1. BaSrPtAg intermetallic (F4̄3m): r2SCAN Ba 5d PDOS at E_F (states/eV/Ba atom) 0.93, Sr 4d PDOS at E_F (states/eV/Sr atom) 0.50, Pt 5d PDOS at E_F (states/eV/Pt atom) 0.14, Ag 4d PDOS at E_F (states/eV/Ag atom) 0.023
2. strontium rhenium oxide (Sr₃Re₂O₉) (R3̄m): r2SCAN Sr 4d PDOS at E_F (states/eV/Sr atom) 0.061, Re 5d PDOS at E_F (states/eV/Re atom) 1.34, O 2p PDOS at E_F (states/eV/O atom) 0.18
3. gold germanide (Au₁₂Ge) (Im3̄): r2SCAN Au 5d PDOS at E_F (states/eV/Au atom) 0.11, Ge 4s PDOS at E_F (states/eV/Ge atom) 0.097, Ge 4p PDOS at E_F (states/eV/Ge atom) 0.69
4. ZrTi3As4 (P3m1): r2SCAN Zr 4d PDOS at E_F (states/eV/Zr atom) 0.56, Ti 3d PDOS at E_F (states/eV/Ti atom) 0.89, As 4s PDOS at E_F (states/eV/As atom) 0.003, As 4p PDOS at E_F (states/eV/As atom) 0.038
5. Sr₂Mg₁₆Al intermetallic (R3m): r2SCAN Sr 4d PDOS at E_F (states/eV/Sr atom) 1.04, Al 3p PDOS at E_F (states/eV/Al atom) 0.59
6. NbV₃Mo₂ intermetallic (P4/mmm): r2SCAN Nb 4d PDOS at E_F (states/eV/Nb atom) 0.97, V 3d PDOS at E_F (states/eV/V atom) 1.15, Mo 4d PDOS at E_F (states/eV/Mo atom) 0.62
7. EuNi4B (P6/mmm): r2SCAN Eu 5d PDOS at E_F (states/eV/Eu atom) 0.18, Eu 4f PDOS at E_F (states/eV/Eu atom) 2.88, Ni 3d PDOS at E_F (states/eV/Ni atom) 0.57, B 2p PDOS at E_F (states/eV/B atom) 0.18
8. Cr₃Pd₁₂Al intermetallic (P4/mmm): r2SCAN Cr 3d PDOS at E_F (states/eV/Cr atom) 1.60, Pd 4d PDOS at E_F (states/eV/Pd atom) 1.02, Al 3p PDOS at E_F (states/eV/Al atom) 0.18